Task: estimate the r²SCAN result for Cs$_3$CaZn$_2$F$_9$ (cesium calcium zinc fluoride) (space group P$\bar{3}$m1).
Answer: electron mass (in the ab plane) 0.49 m_e and electron mass (along c) 0.62 m_e

Task: estimate the r2SCAN+rVV10 with HSE06 band edges result for the point defect $\mathrm{S_{i}}$ in Sr$_3$Te$_2$S (space group I4/mmm) (remark: further charges may be stable).
Answer: emission width at 300 K (hole capture at charge -2) 0.52 eV

Q: What does HSE06 give for InAl3As4 (space group Cmmm)?
A: The computed band gap is 0.00 eV.

Task: estimate the r2SCAN+rVV10 result for TlGdTe2 (space group R-3m) (at 300 K).
Answer: cubic forces at classical thermal displacements percent of harmonic 22, four phonon percent of heat carrying phonons scattering 17 and tunnelling percent of conductivity 5

Q: What does rVV10 give for Mo$_3$S$_5$Se (space group R3)?
A: The electron effective mass is 1.22 m_e.

Q: What does r²SCAN give for Cr$_3$Ge (chromium germanide) (space group Fm$\bar{3}$m) (+1% (111) biaxial strain)?
A: The volume is 13.4 Å³/atom.

Task: estimate the r²SCAN result for intermetallic Au$_4$InSn$_2$Bi (space group I4/mmm).
Answer: computed band gap 0.00 eV

Task: estimate the r2SCAN+rVV10 result for Cs$_3$LaBi$_2$O$_6$ (cesium lanthanum bismuth oxide) (space group P$\bar{3}$m1).
Answer: mean Bader basin volume (Cs) 34.2 Å³, mean Bader basin volume (La) 18.5 Å³, mean Bader basin volume (Bi) 30.2 Å³ and mean Bader basin volume (O) 16.7 Å³

Q: What does r2SCAN+U give for MgV$_3$(SO$_4$)$_6$ (space group P1)?
A: The electrons per atom (filled shells, V 3d) is 3.0, the band centre from the valence band top (filled shells, V 3d) is -2.82 eV, the electrons per atom (filled shells, S 3p) is 1.2, the band centre from the valence band top (filled shells, S 3p) is -7.51 eV, the electrons per atom (filled shells, O 2p) is 4.9 and the band centre from the valence band top (filled shells, O 2p) is -4.25 eV.

Task: estimate the r2SCAN+rVV10 result for amorphous Nb78Ga15Ti7 oxide (remark: a learned potential made the glass; the cells have voids).
Answer: mean Born charge (Ga) 3.60 e, mean Born charge (Nb) 6.15 e, mean Born charge (O) -2.46 e and mean Born charge (Ti) 4.95 e

Task: estimate the r2SCAN+U result for BaEr$_2$NiO$_5$ (barium erbium nickel oxide) (space group Immm) (temp. 300 K).
Answer: cubic forces at classical thermal displacements percent of harmonic 14, four phonon percent of heat carrying phonons scattering 10 and tunnelling percent of conductivity 13

Q: What does r²SCAN give for Cu3NbSe3S (space group R3m)?
A: The electron Frohlich coupling is 0.124, the electron polaron binding is 4.6 meV, the electron polaron mass is 1.1 m_e, the hole Frohlich coupling is 0.098, the hole polaron binding is 3.7 meV and the hole polaron mass is 0.72 m_e.

Task: estimate the DD-RSH-CAM result for the point defect $\mathrm{Va_{O}}$ in BaSr$_2$AlO$_4$F (space group I4/mcm) (remark: further charges may be stable).
Answer: transition level above valence band (+2/+1) 3.65 eV, transition level below conduction band (+2/+1) 4.21 eV, transition level above valence band (+1/0) 4.52 eV, transition level below conduction band (+1/0) 3.34 eV, transition level above valence band (0/-1) 7.25 eV and transition level below conduction band (0/-1) 0.61 eV

Q: What does r2SCAN+rVV10 give for RaLaAgTe3 (space group Cmcm)?
A: The band centre from the valence band top (filled shells, Te 5s) is -10.26 eV, the electrons per atom (filled shells, Te 5p) is 4.9 and the band centre from the valence band top (filled shells, Te 5p) is -1.81 eV.

Task: estimate the r²SCAN result for PdCm$_4$O$_7$ (space group P$\bar{1}$).
Answer: sizes of spin moments (with spin-orbit coupling, Cm) 6.15 μB

Task: estimate the r2SCAN+D3(BJ) result for CIP (space group Pmmn).
Answer: volume 32.4 Å³/atom

Q: What does r2SCAN + spin-orbit coupling give for p-type carriers in Sb$_2$S$_3$ (space group R$\bar{3}$m) (remark: The undoped crystal's own electrons and holes change the coefficient by 10 μV/K or more up to 10¹⁸ per cm³ at 600 K and up to 10¹⁹ at 900 K, and the second set's often at heavier doping and lower temperature too. Those values hang on the gap, and on giving electrons and holes the same relaxation time. r2SCAN usually makes a gap too narrow. HSE06 gives these bands a gap of 0.70 eV)?
A: The highest power factor over relaxation time (with a coefficient of at least 100 microvolt per K, 300 K) is 25 ×10¹⁰ W/(m K² s).

Q: What does r2SCAN and r2SCAN+rVV10 give for AlSe (aluminum selenide) (space group P$\bar{6}$m2) (remark: signs depend on the cell's orientation)?
A: The ions' part of the Pockels coefficient (r22) is -0.29 pm/V.

Q: What does r²SCAN give for intermetallic Pd$_5$Cu$_2$Ag$_2$ (space group P$\bar{1}$)?
A: The formation energy is -0.04 eV/atom.

Q: What does r2SCAN+rVV10 give for the (010) surface of Ba2Ta2O7 (space group Cmcm)?
A: The surface ionization energy is 7.21 eV.

Q: What does r²SCAN give for Lu2ZnC (space group P63/mmc)?
A: The volume is 19.2 Å³/atom.

Q: What does r²SCAN give for the (101) surface plane of Sc$_2$Pt$_3$Si$_5$ (scandium platinum silicide) (space group Ibam)?
A: The adsorption energy of whole CH4 in r2SCAN is -0.14 eV.

Task: estimate the HSE06 result for the point defect $\mathrm{O_{i}}$ in amorphous aluminum-silicon-oxygen (25 at.% Al, 12.5 at.% Si and 62.5 at.% O) (remark: this method missed its lab check; a learned potential made the glass; HSE06 spreads holes too much in silica; only 3 of 6 sites gave a value).
Answer: standard deviation over sites of the vertical level above valence band (charge -2 to -1) 0.14 eV

Q: What does r2SCAN+U give for CoPtO2 (space group R-3m)?
A: The states at the Fermi level is 0.095 per eV per atom.